First-principles data

DFT-r2SCAN predicts that orthorhombic La5Ge2C2 [#55] has a first moment of the normalized lanthanum partial phonon density of states of 98 cm-1, a first moment of the normalized germanium partial phonon density of states of 125 cm-1 and a first moment of the normalized carbon partial phonon density of states of 500 cm-1.

r²SCAN+U predicts that rhombohedral Ni2MnGeO6 [#146] has a first moment of the normalized nickel partial phonon density of states of 244 cm-1, a first moment of the normalized manganese partial phonon density of states of 332 cm-1, a first moment of the normalized germanium partial phonon density of states of 262 cm-1 and a first moment of the normalized oxygen partial phonon density of states of 483 cm-1.

DFT-r2SCAN predicts that pyroxene CaZnGe2O6 has a first moment of the normalized calcium partial phonon density of states of 210 cm-1, a first moment of the normalized zinc partial phonon density of states of 171 cm-1, a first moment of the normalized germanium partial phonon density of states of 296 cm-1 and a first moment of the normalized oxygen partial phonon density of states of 461 cm-1.

DFT-r2SCAN gives triclinic LaCoN3 [#2] a first moment of the normalized lanthanum partial phonon density of states of 114 cm-1, a first moment of the normalized cobalt partial phonon density of states of 256 cm-1 and a first moment of the normalized nitrogen partial phonon density of states of 550 cm-1.

DFT-r2SCAN gives hexagonal Rb2ThF6 [#189] a first moment of the normalized rubidium partial phonon density of states of 90 cm-1, a first moment of the normalized thorium partial phonon density of states of 131 cm-1 and a first moment of the normalized fluorine partial phonon density of states of 253 cm-1.

r²SCAN+U gives Sc3VO6 [R-3] a first moment of the normalized scandium partial phonon density of states of 286 cm-1, a first moment of the normalized vanadium partial phonon density of states of 304 cm-1 and a first moment of the normalized oxygen partial phonon density of states of 425 cm-1.

DFT-r2SCAN predicts that ThCN [C2/m] has a first moment of the normalized thorium partial phonon density of states of 126 cm-1, a first moment of the normalized carbon partial phonon density of states of 518 cm-1 and a first moment of the normalized nitrogen partial phonon density of states of 448 cm-1.

DFT-r2SCAN gives Ba3(PSe4)(PO4) [P-1] a first moment of the normalized barium partial phonon density of states of 85 cm-1, a first moment of the normalized phosphorus partial phonon density of states of 505 cm-1, a first moment of the normalized oxygen partial phonon density of states of 466 cm-1 and a first moment of the normalized selenium partial phonon density of states of 125 cm-1.